r2SCAN0 gives hexagonal PbKGeO$_{3}$F [P$\bar{6}$m2, No. 187] a calculated band gap of 4.96 eV.
HSE gives ScIn2AlN4 [R-3m] (at 2 GPa) a calculated band gap of 2.97 eV.